Computed values

1. Sn6Ge16IrTaO48 (P1, No. 1): r²SCANh calculated band gap with spin-orbit coupling 1.74 eV, density 5.30 g/cm³, energy above competing phases 91 meV/atom
2. SnxS1−xO2 (x = 0.738) (P4_2/mnm, No. 136), disordered solid solution: HSE06 (remark: The cell didn't keep the structure that is given, since its atoms lie 0.29 Å (rms) from their sites, so its values are those of a distorted form; Its mixing energy is beyond any such alloy's, so the calculation probably failed) calculated band gap with spin-orbit coupling 2.27 eV
3. BaCuIrO5 (P-1, No. 2): r2SCAN calculated band gap with spin-orbit coupling 0.00 eV
4. U2NiSb4 (P-4m2, No. 115): r²SCAN+rVV10 calculated band gap with spin-orbit coupling 0.00 eV